Calculated properties

crystal, symmetry, system, method, remark, result
NiCr2SnO6, "R3, no. 146", -, SevenNet-0 (machine-learned potential), without LO-TO splitting, highest Γ-point phonon frequency 602 cm^-1
Mn3NpO6F2, "C2/m, no. 12", -, r²SCAN+U, -, m(Np) 1.29 μB; m(F) 0.10 μB
Sr2AgZn, "Amm2, no. 38", -, LDA, -, V/N 28.7 Å³/atom
Hf2Rh4Pd2B, "I4/mmm, no. 139", -, r2SCAN, -, total DOS at the Fermi energy calculated with SOC 0.52 per eV per atom
Cu3Au(111)/Ta2O5(111) interface, -, -, r²SCAN+rVV10 with HSE06 band edges, -, electron Schottky barrier 1.05 eV
CsRb2Ag2Cl7, "I4/mmm, no. 139", -, r²SCAN+rVV10, -, Im ε_inter at ħω = 0.5 eV 7.1; Im ε_inter at ħω = 0.75 eV 12; Im ε_inter at ħω = 1 eV 6.4; Im ε_inter at ħω = 1.25 eV 3.3; Im ε_inter at ħω = 1.5 eV 1.2; Im ε_inter at ħω = 2 eV 0.72
MgAl2Te2Se2, C2, -, r²SCAN and r²SCAN+rVV10, -, optical dielectric constant 5.69; ionic dielectric constant 2.40; refractive index 2.39; linear birefringence 0.017; electronic zero-frequency reflectivity R(0) 0.168; electronic polarisability 29.2 Å³ per formula unit
In2SnTe, I-42d, electrons, HSE06 + spin-orbit coupling, -, largest ratio of power factor to scattering time at 300 K 0.49 ×10¹⁰ W/(m K² s); largest ratio of power factor to scattering time at 600 K 1.8 ×10¹⁰ W/(m K² s); largest ratio of power factor to scattering time at 900 K 6.3 ×10¹⁰ W/(m K² s)